According to DFT (r2SCAN), Ca₂N₂F [No. 15] (ε_biax = +2% in the (001) plane, all other strains zero) has a lowest optical phonon at the zone centre (negative if imaginary) of 142.3 cm⁻¹.
According to DFT (PBEsol), Nb₂Rh₃ [No. 71] has a volume of 15 Å³ per atom.
At the DFT (r2SCAN) level, Rb₂MnF₅ [No. 123] shows a formation energy of -3.0 eV per atom.
According to r2SCAN+rVV10, NiPSe3 [C2/m] (at 300 K) has a frequency below which heat is carried in 100 nm grains (50%) of 59 cm-1 and a frequency below which heat is carried in 100 nm grains (90%) of 107 cm-1.